Calculated properties

tetragonal EuCuTeF [P4/nmm], (100)-oriented surface, outermost layer EuCuTeF, subsurface EuCuTeF by r2SCAN → surface energy 0.56 J/m²
trigonal Sn₇Si₂C₃ [P3m1], at p = 2 GPa by HSE06 → calculated band gap 0.00 eV
Mg2ZnS3 [Cc], Mg vacancy, site 4a at 0 0.08 0, in the growth that favours it most by r2SCAN with HSE06 band edges (remark: further charges may be stable) → formation energy with Fermi level at valence band top (charge +4) 0.94 eV, formation energy with Fermi level at valence band top (charge +3) 0.55 eV, formation energy with Fermi level at valence band top (charge +2) 0.95 eV, formation energy with Fermi level at valence band top (charge 0) 2.92 eV, formation energy with Fermi level at valence band top (charge -1) 3.86 eV, formation energy with Fermi level at valence band top (charge -2) 6.00 eV
monoclinic Zr₆CP₂ [C2/m] by r2SCAN → field gradient Vzz (C) -0.86 ×10²¹ V/m², field gradient's asymmetry (C) 0.39, field gradient Vzz (P) -2.05 ×10²¹ V/m², field gradient's asymmetry (P) 0.73
tetragonal Ba₂ZnF₆ [I4/mmm] by r2SCAN → quadrupole coupling size (Zn) 17.0 MHz, highest NQR line (Zn) 5.11 MHz
tetragonal Ba₂IrO₄ [P4/mmm] by r2SCAN → elastic constant (C11) 132 GPa, elastic constant (C12) 23.8 GPa, elastic constant (C13) 33.1 GPa, elastic constant (C33) 123 GPa, elastic constant (C44) 25.5 GPa, elastic constant (C66) 26.2 GPa
rhombohedral GaAlSb₂ [R3m], vanadium atom occupying a Ga lattice site, optimal growth conditions for forming the defect by r2SCAN+rVV10 with HSE06 band edges → formation energy with Fermi level at valence band top (charge 0) 1.47 eV, formation energy with Fermi level at valence band top (charge -1) 2.29 eV, formation energy with Fermi level at valence band top (charge -2) 3.93 eV
Li2ZrN2 [P-3m1] by HSE06 → calculated band gap 2.75 eV
tetragonal KCuO [I4/mmm] by HSE06 with independent particles, at long wavelengths → long-wave birefringence by independent particles on HSE06's bands 0.093, long-wave refractive index by independent particles on HSE06's bands 1.82
orthorhombic CoTa₂Se₅ [Cmcm] by r2SCAN+rVV10 → layer net moment 0.87 μB per formula unit, layer thickness between outermost nuclei 4.42 Å, layer strain when freed 0.0 %, layer spacing in the crystal 6.52 Å, shortest contact between layers 3.72 Å
Co3AuO6 [C2/m] by HSE06 → calculated band gap 2.15 eV
orthorhombic Cu₅Si [Amm2] by r2SCAN → mean Bader charge (Cu) -0.01 e, mean Bader charge (Si) 0.06 e
monoclinic Na₂SnMg₂Te₄ [C2/m] by r2SCAN → lowest optical phonon at the zone centre (negative if imaginary) -47.61 cm⁻¹
rhombohedral AgSbTe₂, n-type carriers by r2SCAN + SOC (remark: The undoped crystal's own electrons and holes change the coefficient by 10 μV/K or more up to 10²⁰ per cm³ at 300 K, up to 10²¹ at 600 K and up to 10²¹ at 900 K, and the second set's often at heavier doping and lower temperature too. Those values, of which some even have their sign reversed, hang on the overlap, and on giving electrons and holes the same relaxation time. r2SCAN can close a real gap. HSE06 gives these bands no gap) → highest power factor over relaxation time (300 K) 6.0 ×10¹⁰ W/(m K² s), highest power factor over relaxation time (600 K) 16 ×10¹⁰ W/(m K² s), highest power factor over relaxation time (900 K) 26 ×10¹⁰ W/(m K² s)
fluorite ThO₂, n-type carriers by HSE06 + SOC → Seebeck coefficient at 900 K (doping 1e+18 per cm³) -884 μV/K, Seebeck coefficient at 900 K (doping 1e+19 per cm³) -686 μV/K, Seebeck coefficient at 900 K (doping 1e+20 per cm³) -487 μV/K, Seebeck coefficient at 900 K (doping 1e+21 per cm³) -290 μV/K
monoclinic AuTlI₄ [C2/m], at p = 2 GPa by HSE06 → volume 37.2 Å³ per atom
tetragonal LaYCd₆ [P4/nmm], (2+2) SL by HSE06 → formation energy -0.35 eV per atom
trigonal GeO₂ (101̄0)/cubic Si (110) interface by r2SCAN+rVV10 → shortest distance across 1.65 Å
tetragonal Ac₃Pa₂N₅S₂ [I4/mmm] by r2SCAN → electrons per atom (filled shells, Ac 6d) 1.2, band centre from the valence band top (filled shells, Ac 6d) -3.07 eV, electrons per atom (filled shells, Ac 5f) 0.3, band centre from the valence band top (filled shells, Ac 5f) -2.63 eV, electrons per atom (filled shells, Pa 6d) 1.9, band centre from the valence band top (filled shells, Pa 6d) -3.50 eV
TaTeO5 [P1] by r2SCAN (remark: signs depend on the cell's orientation) → second-harmonic coefficient (d12) 10.8 pm/V, second-harmonic coefficient (d13) 7.59 pm/V, second-harmonic coefficient (d23) 6.90 pm/V, second-harmonic coefficient (d11) 5.99 pm/V, second-harmonic coefficient (d31) -5.55 pm/V, second-harmonic coefficient (d16) 3.65 pm/V
trigonal Ba₃YSb₂O₉ [P3̄m1] by r2SCAN → field gradient Vzz (Y) -1.29 ×10²¹ V/m², field gradient's asymmetry (Y) 0.00, field gradient Vzz (Sb) -5.56 ×10²¹ V/m², field gradient's asymmetry (Sb) 0.00, quadrupole coupling size (Sb) 73.0 MHz, highest NQR line (Sb) 21.9 MHz
monoclinic Sc₄GeO₈ [C2/m], (100)-oriented surface, film thickness 10.1 Å by HSEsol → calculated smallest direct gap 5.700 eV
hexagonal Y₅Ge₃ (0001)/cubic Au (111) interface by r2SCAN+rVV10 → work of separation 3.07 J/m², shortest distance across 2.63 Å, contact potential -2.79 eV
rhombohedral AuOF [R3̄], hole carriers by HSE06 + SOC (remark: The holes are so heavy that they may hop rather than move in bands, which the calculation assumes) → Seebeck coefficient at 300 K (doping 1e+18 per cm³) 728 μV/K, Seebeck coefficient at 300 K (doping 1e+19 per cm³) 530 μV/K, Seebeck coefficient at 300 K (doping 1e+20 per cm³) 332 μV/K, Seebeck coefficient at 300 K (doping 1e+21 per cm³) 141 μV/K